First-principles data

Within r2SCAN meta-GGA, orthorhombic TlCuPu2S4 in Cmcm is found to have a net magnetization of 0.00 Bohr magnetons per atom.
Within r2SCAN+rVV10, tetragonal CuIn2PSe2 in I-4m2 (at 600 K) is found to have a median free path of the heat carriers of 110 nm, a median heat-carrier speed of 2.2 km s⁻¹ and a median phonon scattering time for heat-carrying modes of 57 ps.
Electrons in BaGaTaO5 in C2/c was studied in r2SCAN with spin–orbit coupling, where its (S²σ/τ)_max at T = 300 K subject to abs(S) ≥ 100 μV/K equals 3.8 ×10¹⁰ W/(m K² s).
Within optPBE-vdW, monoclinic Fr2Au6Se3S in Cm is found to have a ΔEf of -0.49 eV/atom.